Simulation summary

Q: What does HSE06 give for orthorhombic IrGe (No. 62)?
A: The unit-cell volume is 123.2 Å³, the number of formula units Z is 4 and the volume per atom is 15.40 Å³.

Q: What does r2SCAN give for Bi2O2S (Pnnm)?
A: The unit-cell volume is 180.5 Å³ and the number of atoms in the cell is 10.

Task: estimate the TM result for tetragonal Ca2Rh (No. 139).
Answer: unit-cell volume 156.7 Å³ and number of atoms in the cell 6

Task: estimate the r2SCAN result for hexagonal iron monosilicide (FeSi) (No. 191).
Answer: unit-cell volume 77.64 Å³ and number of formula units Z 3

Task: estimate the r2SCAN result for tetragonal ZrAu2 (No. 139).
Answer: unit-cell volume 112.5 Å³ and number of atoms in the cell 6

Task: estimate the GAM result for monoclinic YScW10 (No. 12).
Answer: unit-cell volume 403.7 Å³, number of formula units Z 2 and volume per atom 16.82 Å³

Q: What does r2SCAN+D4 give for tetragonal Cu2ICl (No. 129)?
A: The unit-cell volume is 178.7 Å³ and the number of formula units Z is 2.

Task: estimate the r2SCAN+D3 result for m-gallium telluride.
Answer: unit-cell volume 732.2 Å³, number of formula units Z 12 and volume per atom 30.51 Å³